Calculated properties

Crystal  Symmetry  System  Method  Remark  Result  lab value
Ba3In2O6  I4/mmm, #139  Va(Ba) center, site 4e at 0 0 0.18  r²SCAN with HSE06 band edges  further charges may be stable  (1-/2-) defect level above the top of the valence band 0.60 eV; (1-/2-) defect level below the bottom of the conduction band 1.49 eV  -
kesterite-type copper zinc tin sulphide  -  Sb(Sn) center  HSE06 hybrid DFT  -  (1+/0) defect level above the top of the valence band 0.65 eV; (1+/0) defect level below the bottom of the conduction band 0.66 eV; (0/1-) defect level above the top of the valence band 1.17 eV; (0/1-) defect level below the bottom of the conduction band 0.14 eV  -
2H-tungsten(IV) selenide  P63/mmc, #194  Va(Se)-H(i)  r2SCAN meta-GGA  -  (1+/0) defect level above the top of the valence band 0.28 eV; (0/1-) defect level above the top of the valence band 0.81 eV  -
germanium  -  C(Ge)-P(Ge)  r2SCAN meta-GGA  -  (1+/0) defect level above the top of the valence band 0.14 eV; (0/1-) defect level above the top of the valence band 0.39 eV  -
brownmillerite-type C2A  -  Ca(i) center  r²SCAN with HSE06 band edges  further charges may be stable  (2+/0) defect level above the top of the valence band 4.52 eV; (2+/0) defect level below the bottom of the conduction band 0.78 eV  -
amorphous Ta2O5  -  Cr(Ta) center, mean over sites  r2SCAN meta-GGA  the same calculation in HSE06 failed its lab check; a learned potential made the glass  (1+/0) defect level above the top of the valence band 1.20 eV; (0/1-) defect level above the top of the valence band 1.53 eV; (1-/2-) defect level above the top of the valence band 1.90 eV; (2-/3-) defect level above the top of the valence band 3.45 eV; (0/2-) defect level above the top of the valence band 1.71 eV  -
4H-carborundum  P63mc, #186  Al(Si)-Va(Si)  r2SCAN meta-GGA  Al_Si–v_Si can rearrange into a lower defect  (2-/3-) defect level above the top of the valence band 2.32 eV  -
LaZn3As3  Pnma, #62  Va(As) center, site 4c at 0.14 0.25 0.57  HSE06 hybrid DFT  further charges may be stable  (1+/0) defect level above the top of the valence band 0.44 eV; (1+/0) defect level below the bottom of the conduction band 0.00 eV  -
4H-ZnS  P63mc  Cu on Zn's site, site 2b at 1/3 2/3 0.25  HSE06 hybrid DFT  -  (0/1-) defect level above the top of the valence band 1.03 eV; (0/1-) defect level below the bottom of the conduction band 2.37 eV  ZnS (phase not stated): defect level above the valence band 1250 meV (for Cu, acceptor), defect level above the valence band 1.2 eV (for Cu, acceptor, approximate)
Y3AlO6  Cmc21, #36  Y(i) center  HSE06 hybrid DFT  -  (3+/2+) defect level above the top of the valence band 4.45 eV; (3+/2+) defect level below the bottom of the conduction band 1.62 eV; (2+/1+) defect level above the top of the valence band 4.92 eV; (2+/1+) defect level below the bottom of the conduction band 1.15 eV; (1+/0) defect level above the top of the valence band 5.27 eV; (1+/0) defect level below the bottom of the conduction band 0.81 eV  -
K4(H2P2O7)2·H2O  C2/c, #15  Cl(O) center, site 4e at 0 0.5 0.25  r²SCAN with HSE06 band edges  -  (1+/1-) defect level above the top of the valence band 4.15 eV; (1+/1-) defect level below the bottom of the conduction band 2.97 eV  -
Ag7PS6  P213, #198  F(S) center, site 12b at 0.11 0.62 0.12  r²SCAN with HSE06 band edges  -  (1+/1-) defect level above the top of the valence band 1.40 eV; (1+/1-) defect level below the bottom of the conduction band 0.57 eV  -
guanajuatite (bismuth triselenide)  -  Zr(Bi) center, site 4c at 0.01 0.25 0.17  HSE06 hybrid DFT  -  (2+/1+) defect level above the top of the valence band 0.16 eV; (2+/1+) defect level below the bottom of the conduction band 1.37 eV; (1+/0) defect level above the top of the valence band 1.53 eV; (1+/0) defect level below the bottom of the conduction band 0.00 eV  -
alpha-quartz germanium oxide  P3121, #152  N(O)-Va(O)  HSE06 hybrid DFT  N_O–v_O(0) has rearranged away from the named sites; N_O–v_O(-1) has rearranged away from the named sites  (0/1-) defect level above the top of the valence band 4.10 eV; (0/1-) defect level below the bottom of the conduction band 1.36 eV  -
Rb2Li14Pb3O14  Immm  Al on Pb's site, site 2c at 0.5 0.5 0  HSE06 hybrid DFT  -  (0/1-) defect level above the top of the valence band 1.10 eV; (0/1-) defect level below the bottom of the conduction band 2.33 eV  -
Ba(AsF6)2  P1  interstitial H  r²SCAN+rVV10 with HSE06 band edges  -  (1+/1-) defect level above the top of the valence band 5.08 eV; (1+/1-) defect level below the bottom of the conduction band 2.97 eV  -
Y3CuGeS7  P63  Ge vacancy  r²SCAN with HSE06 band edges  further charges may be stable  (2+/1+) defect level above the top of the valence band 1.03 eV; (2+/1+) defect level below the bottom of the conduction band 1.83 eV; (1+/0) defect level above the top of the valence band 1.15 eV; (1+/0) defect level below the bottom of the conduction band 1.71 eV; (0/2-) defect level above the top of the valence band 1.23 eV; (0/2-) defect level below the bottom of the conduction band 1.63 eV  -
MgPdPt2O6  Cmmm, #65  Pd(Pt) center  r²SCAN with HSE06 band edges  further charges may be stable  (0/1-) defect level above the top of the valence band 1.48 eV; (0/1-) defect level below the bottom of the conduction band 0.69 eV  -
hafnium(IV) sulfide  Fd-3m, #227  H(i) center  r²SCAN with HSE06 band edges  -  (1+/0) defect level above the top of the valence band 1.43 eV; (1+/0) defect level below the bottom of the conduction band 0.00 eV  -
Al2SbAs  P-4m2, #115  C(Sb) center  r²SCAN+rVV10 with HSE06 band edges  -  (0/1-) defect level above the top of the valence band 0.05 eV; (0/1-) defect level below the bottom of the conduction band 1.28 eV  -
MgCd4Te5  R3m, #160  Cr(Mg) center  r²SCAN+rVV10 with HSE06 band edges  -  (1+/0) defect level above the top of the valence band 0.34 eV; (1+/0) defect level below the bottom of the conduction band 1.44 eV; (0/1-) defect level above the top of the valence band 1.33 eV; (0/1-) defect level below the bottom of the conduction band 0.45 eV  -
Ca4AsPO  I4mm, #107  C(As) center  HSE06 hybrid DFT  -  (1+/0) defect level above the top of the valence band 0.41 eV; (1+/0) defect level below the bottom of the conduction band 1.62 eV; (0/1-) defect level above the top of the valence band 0.92 eV; (0/1-) defect level below the bottom of the conduction band 1.11 eV  -
BaSc2Si3O10  P21/m  K on Ba's site  DD-RSH-CAM  further charges may be stable  (0/1-) defect level above the top of the valence band 2.21 eV; (0/1-) defect level below the bottom of the conduction band 6.57 eV  -
wurtzite magnesium telluride  P63mc, #186  Nd(Mg) center  r²SCAN+rVV10 with HSE06 band edges  further charges may be stable; 4f levels left out  (1+/0) defect level above the top of the valence band 2.44 eV; (1+/0) defect level below the bottom of the conduction band 0.94 eV  -
La3MgAlS7  P63, #173  Si(Al) center  DD-RSH-CAM  -  (1+/1-) defect level above the top of the valence band 3.49 eV; (1+/1-) defect level below the bottom of the conduction band 0.26 eV  -
β-LiAsSe2  -  Sn(As) center  r²SCAN with HSE06 band edges  -  (0/1-) defect level above the top of the valence band 0.69 eV; (0/1-) defect level below the bottom of the conduction band 0.59 eV  -
spinel magnesium orthogermanate  -  Ge(i) center  HSE06 hybrid DFT  further charges may be stable  (4+/2+) defect level above the top of the valence band 2.01 eV; (4+/2+) defect level below the bottom of the conduction band 3.21 eV; (2+/0) defect level above the top of the valence band 3.69 eV; (2+/0) defect level below the bottom of the conduction band 1.53 eV  -
MgCdO2  R3m, #160  Cd(i) center  r²SCAN with HSE06 band edges  further charges may be stable  (2+/1+) defect level above the top of the valence band 2.04 eV; (2+/1+) defect level below the bottom of the conduction band 0.14 eV  -
hexagonal La2O3  P-3m1  interstitial H next to interstitial H  HSE06 hybrid DFT  -  (2+/0) defect level above the top of the valence band 3.18 eV; (2+/0) defect level below the bottom of the conduction band 2.12 eV; (0/2-) defect level above the top of the valence band 3.65 eV; (0/2-) defect level below the bottom of the conduction band 1.66 eV  -
BaAuSF  Cmme  F on S's site  r²SCAN with HSE06 band edges  -  (1+/0) defect level above the top of the valence band 0.36 eV; (1+/0) defect level below the bottom of the conduction band 1.99 eV; (0/1-) defect level above the top of the valence band 0.49 eV; (0/1-) defect level below the bottom of the conduction band 1.87 eV; (1-/3-) defect level above the top of the valence band 2.00 eV  -
La3CuSiS7  P63, #173  P(Si) center  HSE06 hybrid DFT  -  (1+/1-) defect level above the top of the valence band 2.14 eV; (1+/1-) defect level below the bottom of the conduction band 0.54 eV  -
beta-Ga2O3  C2/m  N on O's site next to a vacancy of Ga  r2SCAN meta-GGA  N_O–v_Ga can rearrange into a lower defect  (4+/3+) defect level above the top of the valence band 0.83 eV  -